DFT results

Hf₂V₃Mn (R3̄m) by r2SCAN meta-GGA → Hf 5d partial density of states at the Fermi level per eV per Hf atom 0.80, V 3d partial density of states at the Fermi level per eV per V atom 0.85, Mn 3d partial density of states at the Fermi level per eV per Mn atom 0.20
CaRh₄B₄ (P4₂/n) by r2SCAN meta-GGA → Ca 3d partial density of states at the Fermi level per eV per Ca atom 0.19, Rh 4d partial density of states at the Fermi level per eV per Rh atom 0.54, B 2p partial density of states at the Fermi level per eV per B atom 0.18
Sr₂AgAu₃Ga₄ (P4̄m2) by r2SCAN meta-GGA → Sr 4d partial density of states at the Fermi level per eV per Sr atom 0.51, Ag 4d partial density of states at the Fermi level per eV per Ag atom 0.070, Au 5d partial density of states at the Fermi level per eV per Au atom 0.10, Ga 4s partial density of states at the Fermi level per eV per Ga atom 0.046, Ga 4p partial density of states at the Fermi level per eV per Ga atom 0.56
Ba3Ag2PuO9 (P-3m1) by r2SCAN meta-GGA → Ag 4d partial density of states at the Fermi level per eV per Ag atom 0.35, Ba 5d partial density of states at the Fermi level per eV per Ba atom 0.003, Pu 6d partial density of states at the Fermi level per eV per Pu atom 0.008, Pu 5f partial density of states at the Fermi level per eV per Pu atom 0.25, O 2p partial density of states at the Fermi level per eV per O atom 0.11
La₄PdAl₁₂ (Im3̄m) by r2SCAN meta-GGA → La 5d partial density of states at the Fermi level per eV per La atom 0.34, La 4f partial density of states at the Fermi level per eV per La atom 0.070, Pd 4d partial density of states at the Fermi level per eV per Pd atom 0.068, Al 3p partial density of states at the Fermi level per eV per Al atom 0.15
Sc₅Ru₄Zn (P4/mmm) by r2SCAN meta-GGA → Sc 3d partial density of states at the Fermi level per eV per Sc atom 0.51, Ru 4d partial density of states at the Fermi level per eV per Ru atom 0.42, Zn 3d partial density of states at the Fermi level per eV per Zn atom 0.015
TiFeSb (Pnma) by r2SCAN meta-GGA → Ti 3d partial density of states at the Fermi level per eV per Ti atom 0.44, Fe 3d partial density of states at the Fermi level per eV per Fe atom 0.54, Sb 5s partial density of states at the Fermi level per eV per Sb atom 0.005, Sb 5p partial density of states at the Fermi level per eV per Sb atom 0.083
Pd₅Cu₂Ga (Pbam) by r2SCAN meta-GGA → Pd 4d partial density of states at the Fermi level per eV per Pd atom 0.21, Cu 3d partial density of states at the Fermi level per eV per Cu atom 0.14, Ga 4s partial density of states at the Fermi level per eV per Ga atom 0.072, Ga 4p partial density of states at the Fermi level per eV per Ga atom 0.22
Ti₃Nb₂In (P4/mmm) by r2SCAN meta-GGA → Ti 3d partial density of states at the Fermi level per eV per Ti atom 0.67, Nb 4d partial density of states at the Fermi level per eV per Nb atom 0.70, In 5s partial density of states at the Fermi level per eV per In atom 0.022, In 5p partial density of states at the Fermi level per eV per In atom 0.32
Ba3SiN3 (Cmce) by r2SCAN+rVV10 → Ba 5d partial density of states at the Fermi level per eV per Ba atom 0.21, Si 3p partial density of states at the Fermi level per eV per Si atom 0.007, N 2p partial density of states at the Fermi level per eV per N atom 0.028
MgAg₃Au₂ (Cmmm) by r2SCAN meta-GGA → Ag 4d partial density of states at the Fermi level per eV per Ag atom 0.042, Au 5d partial density of states at the Fermi level per eV per Au atom 0.059
Co25Si9 (P-3) by r2SCAN meta-GGA → Co 3d partial density of states at the Fermi level per eV per Co atom 0.91, Si 3p partial density of states at the Fermi level per eV per Si atom 0.23
VPd₂Au₆ (C2/m) by r2SCAN meta-GGA → V 3d partial density of states at the Fermi level per eV per V atom 1.22, Pd 4d partial density of states at the Fermi level per eV per Pd atom 0.28, Au 5d partial density of states at the Fermi level per eV per Au atom 0.081
ordered Hf₀.₇₅Ti₀.₂₅C (Pm3̄m) by r2SCAN meta-GGA → Hf 5d partial density of states at the Fermi level per eV per Hf atom 0.073, Ti 3d partial density of states at the Fermi level per eV per Ti atom 0.14, C 2p partial density of states at the Fermi level per eV per C atom 0.14
BaMn₂C₂ (I4/mmm) by r2SCAN meta-GGA → Ba 5d partial density of states at the Fermi level per eV per Ba atom 0.18, Mn 3d partial density of states at the Fermi level per eV per Mn atom 0.32, C 2p partial density of states at the Fermi level per eV per C atom 0.12
La5Bi4As (I4/mmm) by r2SCAN+rVV10 → La 5d partial density of states at the Fermi level per eV per La atom 0.072, La 4f partial density of states at the Fermi level per eV per La atom 0.020, Bi 6s partial density of states at the Fermi level per eV per Bi atom 0.00, Bi 6p partial density of states at the Fermi level per eV per Bi atom 0.078, As 4s partial density of states at the Fermi level per eV per As atom 0.00, As 4p partial density of states at the Fermi level per eV per As atom 0.025
Sc₄Bi₃ (I4̄3d) by r2SCAN+rVV10 → Sc 3d partial density of states at the Fermi level per eV per Sc atom 0.47, Bi 6s partial density of states at the Fermi level per eV per Bi atom 0.005, Bi 6p partial density of states at the Fermi level per eV per Bi atom 0.087
NbPdPt₆ (Fmmm) by r2SCAN meta-GGA → Nb 4d partial density of states at the Fermi level per eV per Nb atom 0.43, Pd 4d partial density of states at the Fermi level per eV per Pd atom 0.56, Pt 5d partial density of states at the Fermi level per eV per Pt atom 0.60
ScMg₂Cu (Cmcm) by r2SCAN meta-GGA → Sc 3d partial density of states at the Fermi level per eV per Sc atom 1.45, Cu 3d partial density of states at the Fermi level per eV per Cu atom 0.060
ScZrSnC (P-3m1) by r2SCAN meta-GGA → Sc 3d partial density of states at the Fermi level per eV per Sc atom 0.96, Zr 4d partial density of states at the Fermi level per eV per Zr atom 0.55, Sn 5s partial density of states at the Fermi level per eV per Sn atom 0.026, Sn 5p partial density of states at the Fermi level per eV per Sn atom 0.27, C 2p partial density of states at the Fermi level per eV per C atom 0.043
Ca2Pt8P (Amm2) by r2SCAN meta-GGA → Ca 3d partial density of states at the Fermi level per eV per Ca atom 0.093, Pt 5d partial density of states at the Fermi level per eV per Pt atom 0.40, P 3p partial density of states at the Fermi level per eV per P atom 0.21
ScHf₃Ni₁₂ (P4/mmm) by r2SCAN meta-GGA → Sc 3d partial density of states at the Fermi level per eV per Sc atom 0.054, Hf 5d partial density of states at the Fermi level per eV per Hf atom 0.061, Ni 3d partial density of states at the Fermi level per eV per Ni atom 0.24
Ti₃Mo₃Sb₂ (R32) by r2SCAN meta-GGA → Ti 3d partial density of states at the Fermi level per eV per Ti atom 0.69, Mo 4d partial density of states at the Fermi level per eV per Mo atom 0.47, Sb 5s partial density of states at the Fermi level per eV per Sb atom 0.006, Sb 5p partial density of states at the Fermi level per eV per Sb atom 0.044
EuOBr (P4/nmm) by r2SCAN+rVV10 → Eu 5d partial density of states at the Fermi level per eV per Eu atom 0.016, Eu 4f partial density of states at the Fermi level per eV per Eu atom 0.58, O 2p partial density of states at the Fermi level per eV per O atom 0.10, Br 4p partial density of states at the Fermi level per eV per Br atom 0.048
Ho₆Mn₂₃ (Fm3̄m) by r2SCAN meta-GGA → Ho 5d partial density of states at the Fermi level per eV per Ho atom 0.52, Mn 3d partial density of states at the Fermi level per eV per Mn atom 0.26
LaMgAl (P63/mmc) by r2SCAN meta-GGA → La 5d partial density of states at the Fermi level per eV per La atom 0.42, La 4f partial density of states at the Fermi level per eV per La atom 0.043, Al 3p partial density of states at the Fermi level per eV per Al atom 0.26
Yb₂MgSi₂ (P4/mbm) by r2SCAN meta-GGA → Yb 5d partial density of states at the Fermi level per eV per Yb atom 0.63, Yb 4f partial density of states at the Fermi level per eV per Yb atom 2.63, Si 3p partial density of states at the Fermi level per eV per Si atom 0.28
SrPd₃Be₂ (P6/mmm) by r2SCAN meta-GGA → Sr 4d partial density of states at the Fermi level per eV per Sr atom 0.26, Pd 4d partial density of states at the Fermi level per eV per Pd atom 0.13
LaY₃Co (Pm3̄m) by r2SCAN meta-GGA → La 5d partial density of states at the Fermi level per eV per La atom 1.86, La 4f partial density of states at the Fermi level per eV per La atom 0.15, Y 4d partial density of states at the Fermi level per eV per Y atom 0.84, Co 3d partial density of states at the Fermi level per eV per Co atom 0.65
LaIn₃Te₄ (R3̄m) by r2SCAN+rVV10 → La 5d partial density of states at the Fermi level per eV per La atom 0.099, La 4f partial density of states at the Fermi level per eV per La atom 0.013, In 5s partial density of states at the Fermi level per eV per In atom 0.19, In 5p partial density of states at the Fermi level per eV per In atom 0.11, Te 5s partial density of states at the Fermi level per eV per Te atom 0.006, Te 5p partial density of states at the Fermi level per eV per Te atom 0.13
Ca₂Ni₃Ge₂ (Pmma) by r2SCAN meta-GGA → Ca 3d partial density of states at the Fermi level per eV per Ca atom 0.26, Ni 3d partial density of states at the Fermi level per eV per Ni atom 0.68, Ge 4s partial density of states at the Fermi level per eV per Ge atom 0.017, Ge 4p partial density of states at the Fermi level per eV per Ge atom 0.45
Th₆AsSe₂S₃ (C2/m) by r2SCAN meta-GGA → Th 6d partial density of states at the Fermi level per eV per Th atom 0.62, Th 5f partial density of states at the Fermi level per eV per Th atom 0.41, As 4s partial density of states at the Fermi level per eV per As atom 0.001, As 4p partial density of states at the Fermi level per eV per As atom 0.054, Se 4p partial density of states at the Fermi level per eV per Se atom 0.034, S 3p partial density of states at the Fermi level per eV per S atom 0.039